| Formula | Space group | Functional | Cell volume [Å³] | Number of formula units Z |
|---|---|---|---|---|
| WMo2C3 | P-6m2 | PET-OMAD-S (machine-learned potential) | 61.31 | 1 |